Cu3InTe4 (copper indium telluride) in P-4m2 / Boltzmann equation in r2SCAN+rVV10 (remark: without scattering by electrons; metallic, and in good metals electrons carry most of the heat; the lattice part leaves out scattering by electrons, so may be too high) / ratio of the lattice thermal conductivity in r2SCAN with dispersion forces at 300 K in the best direction to that in the worst: 1.5 / lattice thermal conductivity in r2SCAN with dispersion forces at 300 K in the worst direction: 4.50 W/(m K) / mean lattice thermal conductivity at 300 K by the Boltzmann equation in r2SCAN: 6.01 W/(m K)